DFT results

Li2Zn3P2H2 [P2_1]; r2SCAN; net moment 0.00 μB per atom
NbW3Se5Te3 [P3m1], N substituting for Se (site 3 of 5), 1 in 15; r2SCAN+rVV10; substitution energy 1.34 eV
zinc hexafluorostannate [R-3], interstitial hydrogen (H_{i}), in the growth that favours it most; r2SCAN with HSE06 band edges; formation energy with Fermi level in mid gap -0.03 eV
SrGe3S4 [Pm]; r2SCAN (remark: signs depend on the cell's orientation); Pockels coefficient (r11) -1.26 pm/V; Pockels coefficient (r21) 1.19 pm/V; Pockels coefficient (r42) -1.02 pm/V; Pockels coefficient (r13) -0.38 pm/V
Zr3TaNi2 [Fmm2]; r2SCAN; states at the Fermi level 0.81 per eV per atom
Sr3Al2Ge2 [Immm], dilute Ag solute; r2SCAN (remark: it replaces Al); heat of solution at saturation 0.09 eV; change of volume 4.8 Å³ per solute atom
Ho2Al2Ge3 [C2/m]; r2SCAN; bulk modulus 78 GPa
Ti5Si4 [P4_12_12]; r2SCAN (remark: without LO-TO splitting); top optical phonon 465 cm⁻¹
MgAl2S4 [Fd-3m]; r2SCAN; energy of formation -1.38 eV per atom
Li5Tl2 [R-3m]; r2SCAN; electrons per atom (filled shells, Tl 6s) 1.5; band centre from the Fermi level (filled shells, Tl 6s) -6.59 eV; electrons per atom (filled shells, Tl 6p) 2.9; band centre from the Fermi level (filled shells, Tl 6p) -1.38 eV
PdGeS [Pca2_1]; r2SCAN; largest longitudinal e 0.40 C/m²; largest longitudinal d 2.9 pC/N; largest shear d 5.2 pC/N; size of hydrostatic d 0.9 pC/N; largest longitudinal g 10.5 mV m/N; largest thickness coupling k2 0.3 %
Ta3SiC2 [P63/mmc]; r2SCAN; mean Bader basin volume (Ta) 12.1 Å³; mean Bader basin volume (Si) 17.8 Å³; mean Bader basin volume (C) 11.3 Å³